At the DFT-PBE level, CNNbTi (space group P3m1) shows a density of states within about 0.2 eV of the Fermi level of 0.753 states/eV per atom and a mean Fermi velocity of 2.394 10⁵ m/s.

According to vdW-DF-C09, Ag2BC2 (space group I4/mmm) (fixed Sc2BC2 cell) has a density of states within about 0.2 eV of the Fermi level of 0.593 states/eV per atom.